First-principles data

Crystal; Symmetry; Theory; Longest B bond length in the first coordination shell [Å]
Hf₃BN₂; Immm, No. 71; r2SCAN; 2.325